First-principles data

* rhombohedral OsAg2Br6 (space group R-3): r2SCAN+rVV10 hull distance 2 meV/atom, atomization energy per atom 2.96 eV/atom, ρ 6.23 g/cm^3, heat of formation with spin-orbit effects included -0.318 eV/atom
* Cs2RbInF6 (space group Fm-3m): DFT-PBEsol V/N 21.0 Å³/atom